Computed values

Q: What does PET-OMat-S (machine-learned potential) give for NbSn (I4/mmm)?
A: The volume of the conventional unit cell (Z = 4) is 184.8 Å³.

Task: estimate the DFT (PBEsol) result for PbHg2S3 (Cc).
Answer: volume of the conventional unit cell (24 atoms) 644.2 Å³